Computed values

monoclinic Sc4CNSe2 [No. 10] | DFT-r2SCAN (remark: metallic, and in good metals electrons carry most of the heat) | ratio of bulk modulus to shear modulus 1.42 | longitudinal speed of sound 7.23 km/s | shear wave velocity 4.36 km/s | average sound velocity 4.82 km/s | Debye temperature 571 K | minimum lattice thermal conductivity κ_min 1.4 W m⁻¹ K⁻¹
NiAgIn2 [Imm2] | DFT-r2SCAN | formation enthalpy -0.06 eV per atom
rhombohedral Hg4Se3Te [No. 160], ε_biax = +1% in the (0001) plane | Stillinger-Weber (force field) | average volume per atom 29.8 Å3/atom
tetragonal Ba5Pt2Sn [No. 140] | DFT-r2SCAN | Drude plasma energy ħΩ_p 1.55 eV | vF,rms 2.08 ×10⁵ m/s | ρλ 46.5 ×10⁻¹⁶ Ω m² | minimum plasma frequency 1.24 eV | Drude plasma energy (maximum over directions) 1.69 eV | ρλ along the most favorable axis 39.5 ×10⁻¹⁶ Ω m²